Computed values

We ran r²SCAN+rVV10 on Ba4SbSe2 (I41/amd) and found that its total spin magnetic moment with spin-orbit coupling is 0.94 μB per formula unit.
We ran r²SCAN+rVV10 on Pa6CCl15 (I4mm) and found that its total spin magnetic moment with spin-orbit coupling is 2.80 μB per formula unit.
When Sn2Ca3 (P4/mbm) is calculated with r2SCAN, the total spin magnetic moment with spin-orbit coupling is 0.48 μB per formula unit.
We ran r2SCAN on Ir3Rh2V3 (Immm) and found that its total spin magnetic moment with spin-orbit coupling is 1.61 μB per formula unit.
When MoV8Hf3 (R3m) is calculated with r2SCAN, the total spin magnetic moment with spin-orbit coupling is 3.09 μB per formula unit.
When Fe3TeO8 (P2) is calculated with r²SCAN+U, the total spin magnetic moment with spin-orbit coupling is 4.00 μB per formula unit.
We ran r2SCAN on Zr6SiTe2 (P-62m) and found that its total spin magnetic moment with spin-orbit coupling is 0.82 μB per formula unit.
When Ba8PtP2 (C2/m) is calculated with r2SCAN, the total spin magnetic moment with spin-orbit coupling is 1.92 μB per formula unit.
When Mn2H2I7 (P1) is calculated with r²SCAN+U+rVV10, the total spin magnetic moment with spin-orbit coupling is 9.09 μB per formula unit.
When AuRhBa4Cl2 (P2/m) is calculated with r²SCAN+rVV10, the total spin magnetic moment with spin-orbit coupling is 0.55 μB per formula unit.
We ran r2SCAN on AuIr5S8 (F-43m) and found that its total spin magnetic moment with spin-orbit coupling is 1.73 μB per formula unit.
We ran r2SCAN on FeWP (P21/m) and found that its total spin magnetic moment with spin-orbit coupling is 0.06 μB per formula unit.
When CuSbTeO6 (P-31c) is calculated with r2SCAN, the total spin magnetic moment with spin-orbit coupling is 0.09 μB per formula unit.
When AuPdZr2 (Pmc21) is calculated with r2SCAN, the total spin magnetic moment with spin-orbit coupling is 0.28 μB per formula unit.
We ran r2SCAN on IrZrMg2 (F-43m) and found that its total spin magnetic moment with spin-orbit coupling is 0.00 μB per formula unit.
When PtNiLa3 (C2/m) is calculated with r2SCAN, the total spin magnetic moment with spin-orbit coupling is 0.38 μB per formula unit.
When HfFrCl14 (P1) is calculated with r²SCAN+rVV10, the total spin magnetic moment with spin-orbit coupling is 0.99 μB per formula unit.
We ran r²SCAN+U+rVV10 on V3WO20P4 (P2) and found that its total spin magnetic moment with spin-orbit coupling is 1.00 μB per formula unit.
We ran r²SCAN+rVV10 on CaHf3TiSe8 (R-3m) and found that its total spin magnetic moment with spin-orbit coupling is 0.22 μB per formula unit.